Simulation summary

[DFT-PBE] Fe3Ti2ErGe3 (Ima2, no. 46): cell volume = 537.1 Å³, number of atoms in the cell = 36
[DFT-PBEsol] Mo9TiTa2 (Immm, no. 71): cell volume = 374.9 Å³, number of atoms in the cell = 24
[DFT-HSE06] barium hexafluorostannate (BaSnF6) (Fm-3m, no. 225): cell volume (32 atoms) = 758.5 Å³
[DFT-PBEsol] PbAu2 (Fd-3m, no. 227): cell volume = 502.9 Å³, number of formula units Z = 8
[SevenNet-0 (machine-learned potential)] caesium nitrate (CsNO3) (R32, no. 155): cell volume (hexagonal axes, 15 atoms) = 354.9 Å³
[DFT-PBEsol] GaRh2Mn (Fm-3m, no. 225): cell volume (Z = 4) = 212.8 Å³
[DFT-r2SCAN] LuAgK2Cl6 (Fm-3m, no. 225): cell volume (Z = 4) = 1155 Å³
[r2SCAN+rVV10] 2H-chromium disulfide (P63/mmc, no. 194): cell volume (Z = 2) = 101.6 Å³